When CsCu2NbTe4 [Pna21] is calculated with r²SCAN+rVV10, the average electron effective mass is 2.20 mₑ.
When Ba₃Ga₂O₈Zr [P3̄m1, trigonal] is calculated with r2SCAN, the average electron effective mass is 0.81 mₑ.
We ran r²SCAN+rVV10 on NaAc2FeO6 [Fm-3m] (remark: not the ground state) and found that its average electron effective mass is 1.40 mₑ.
When F₂O₂Pd [P1̄, triclinic] is calculated with rVV10, the average electron effective mass is 2.05 mₑ.
We ran WC on CsNaSe [P6̄m2, hexagonal] and found that its average electron effective mass is 0.25 mₑ.
We ran PBEsol on Ag₃CuHg₂S₈Si₂ [P1, triclinic] (at 1.5 GPa) and found that its average electron effective mass is 0.15 mₑ.
We ran r2SCAN on Cs2AgCuF6 [I4/mmm] and found that its average electron effective mass is 1.50 mₑ.
When CaO₈V₄ [C2/m, monoclinic] is calculated with r²SCAN+U, the average electron effective mass is 3.50 mₑ.
When Rb4NaH5 [R-3m] is calculated with vdW-DF2 (remark: doubtful), the average electron effective mass is 0.50 mₑ.
We ran r2SCAN on AgO₆P₃ [P2/m, monoclinic] and found that its average electron effective mass is 1.33 mₑ.
When RbTl2BrF2 [P21/m] is calculated with r²SCAN+rVV10, the average electron effective mass is 0.79 mₑ.
When Cd4ZnSe5 [R3m] is calculated with r²SCAN+rVV10, the average electron effective mass is 0.11 mₑ.
We ran r²SCAN+U+rVV10 on Br₆Cs₂MnSr [P3̄m1, trigonal] and found that its average electron effective mass is 7.00 mₑ.
We ran r²SCAN+rVV10 on K₇NbP₄ [Pmn2₁, orthorhombic] and found that its average electron effective mass is 3.70 mₑ.
When B₂Ni₃O₆ kotoite is calculated with r²SCAN+U, the average electron effective mass is 18.00 mₑ.
When Br₅MgRbSr [C2/c, monoclinic] is calculated with r²SCAN+rVV10, the average electron effective mass is 0.38 mₑ.
When Fe₄KRbS₆ [Amm2, orthorhombic] is calculated with r2SCAN, the average electron effective mass is 14.00 mₑ.
When ScBr2I [C2/m] is calculated with LDA, the average electron effective mass is 0.96 mₑ.
We ran v2-sregTM on AlAuHf [F4̄3m, cubic] and found that its average electron effective mass is 0.32 mₑ.
We ran r2SCAN on Ag₂BaO₇Pa₂ [Immm, orthorhombic] and found that its average electron effective mass is 0.69 mₑ.
When CoFeF6 [P-1] is calculated with r²SCAN+U, the average electron effective mass is 21.00 mₑ.
We ran r2SCAN on GeKO₄Tl [P2₁/m, monoclinic] and found that its average electron effective mass is 0.43 mₑ.
We ran r2SCAN on RbAuF6 [R-3] and found that its average electron effective mass is 9.50 mₑ.
When O₃SeZn [Pnma, orthorhombic] is calculated with r2SCAN, the average electron effective mass is 0.84 mₑ.